Computed values

Formula; Space group; Case; Functional; Result
MnCuGa2; P4/mmm; -; r2SCAN; "shear modulus 53.0 GPa; Young's modulus 135 GPa; Poisson ratio 0.28; density 7.91 g/cm³; hydrostatic bulk modulus 99.7 GPa; universal anisotropy index 0.27"
TlBrF; Pm; -; r2SCAN; formation energy -1.36 eV/atom
LiAuF4; C2/c; interstitial Cu; r2SCAN with HSE06 band edges; "unpaired electrons (charge +2) 1; unpaired electrons (charge +1) 0.00; unpaired electrons (charge 0) 1; unpaired electrons (charge -1) 2"
ScCrO4; I41/amd; started as I41/amd; r2SCAN; "density of states within about 0.4 eV of the Fermi level 0.323 states/eV per atom; spin polarisation near the Fermi level 99.81 %; largest spin moment on one atom 1.025 μB"
Sr2Au3Zn4Al; P-4m2; -; r2SCAN; states at Fermi level with spin-orbit coupling 0.47 per eV per atom
CuCrO4; C2/c; -; r2SCAN; mean electron effective mass 5.60 m_e
ScVPt6; P4/mmm; -; r2SCAN; "states at Fermi level with spin-orbit coupling 0.61 per eV per atom; cohesive energy with spin-orbit coupling 5.74 eV/atom"
Zn2Al; I4/mmm; -; r2SCAN; "quadrupole coupling size (Al) 2.29 MHz; highest NQR line (Al) 0.686 MHz"